{"compound": "MgHfSb", "space_group": "I4/mmm, No. 139", "method": "linear response in PBEsol", "electron-phonon coupling λ": 0.23}
{"compound": "Li6SiSb", "space_group": "P4/mmm, No. 123", "method": "linear response in PBEsol", "electron-phonon coupling λ": 0.32}